DFT results

With TM, we obtain for trigonal Ti₂VSSe₅ (space group P3m1, No. 156) (remark: another spin order may be lower) a total spin moment of 1.05 μB per formula unit.
Calculations on trigonal Th₂AsN₂ (space group P-3m1, No. 164) with r²SCAN+rVV10 (remark: the magnetic order is undecided) yield a M_tot per f.u. of 0.00 μ_B.
Calculations on monoclinic TlSr₁₆Sc₁₅O₄₀ (space group Cm, No. 8) with DFT (r2SCAN) yield a total magnetic moment per formula unit of 0.00 μB.
With DFT (r2SCAN), we obtain for tetragonal Cr₂Al (space group I4/mmm, No. 139) a total magnetic moment per formula unit of 0.00 μB.
With r²SCAN+rVV10, we obtain for tetragonal Y₆Al₃O₂ (space group I4/mmm, No. 139) a magnetic moment of 0.00 μB per formula unit.
Calculations on YSnP2 (space group P4/nmm) with DFT (r2SCAN) yield a total magnetic moment of 0.00 μB/formula unit.
With mBEEF, we obtain for monoclinic GdNbO₄ (space group C2/c, No. 15) (remark: other calculations of this phase find no net moment) a total spin moment of 7.00 μB/formula unit.
With hybrid DFT (HSE06), we obtain for tetragonal U₂Ir₂Sn (space group P4/mbm, No. 127) (remark: other calculations of this phase find no net moment) a total magnetic moment of 4.22 μB per formula unit.